Within HSE06 + spin-orbit coupling, orthorhombic Ni3Cs2Se4 (space group Fmmm, #69) is found to have an undoped Seebeck coefficient at 900 K in the density-of-states scattering model of 383 μV K⁻¹.
Li4Yb3Si2N6 (space group C2/m) was studied in r²SCAN, where its calculated energy gap equals 0.00 eV.
monoclinic BeN2H6F2 (space group P21/c, #14) was studied in r²SCAN+rVV10, where its electron effective mass along b equals 0.56 mₑ and its electron mass transverse to that direction equals 0.57 mₑ.
Experimentally, Mg3As2 (cubic, Ia-3) has a band gap of 2.6 eV. rhombohedral Mg3As2 (space group R-3c, #167) was studied in r²SCAN, where its calculated energy gap equals 1.39 eV.
Experiment gives NiCsF3 (phase not stated) a saturation moment per atom of 0.12 μB (4.2 K, not the form ordering near 2.7 K). Within r²SCAN+U, rhombohedral NiCsF3 (space group R-3m, #166) is found to have a magnetic moment of 0.00 μ_B/atom.
Within r²SCAN with HSE06 band edges, the point defect Sr_Ti in tetragonal TiSrO3 (space group P4mm, #99) (at the chemical potential limit most favorable to the defect) (remark: further charges may be stable; By its imaginary polar vibration the perfect crystal would distort at 0 K, and these numbers are for the undistorted form) is found to have a defect formation energy of the -1 charge state for EF at the valence band edge of 6.08 eV and a defect formation energy of the -2 charge state for EF at the valence band edge of 6.70 eV.
Within GGA-PBEsol, a neutral Cu-on-Mo antisite (next to 12 Al) in Mo2CuAl9 (space group P312) (36-atom cell) is found to have an average DOS within approximately ±0.4 eV of the Fermi level of 0.408 states/eV per atom.
Within AMSET without the carriers' screening of phonons (r²SCAN's bands fitted to HSE06's, with spin-orbit coupling), tetragonal AlGaCu2S4 (space group I-4, #82) is found to have an AMSET hole drift mobility at T = 600 K of 13 cm²/Vs, a p-type PF_max (AMSET, 600 K) of 19.3 μW/(cm K²), an AMSET-predicted Seebeck coefficient α at nh = 10¹⁹ cm⁻³ and T = 600 K of 479 μV K⁻¹, a ZT_max (p-type, T = 600 K, κph assumed) of 0.66, a hole drift mobility along the second-best axis at T = 600 K from AMSET of 12 cm²/Vs and a Fröhlich scattering rate for holes in the pristine material at 600 K of 113.8 per ps.
Within HSE, α-Ti (space group P63/mmc, #194) ([11-20], [1-100] shear strain component = +4.5%) is found to have a lowest optical phonon frequency at Γ (imaginary shown as negative) of 44.95 cm⁻¹.
Within r²SCAN, the (0 0 1) surface of orthorhombic WO3 (space group P212121, #19) (O termination above WO2, from the bulk band edges) is found to have a valence band maximum below the vacuum level of 8.29 eV.
monoclinic CaSnP2O8 (space group C2/c, #15) was studied in r²SCAN, where its E_above_hull equals 1 meV/atom, its E_coh per atom equals 5.46 eV atom⁻¹, its crystallographic density Dx equals 3.85 g cm⁻³ and its formation enthalpy with spin-orbit coupling equals -2.550 eV atom⁻¹.
tetragonal Zn8Rh4La (space group I4/mmm, #139) was studied in r²SCAN, where its real part of the dielectric function at 633 nm equals -3.5 and its Im(ε) at 633 nm equals 13.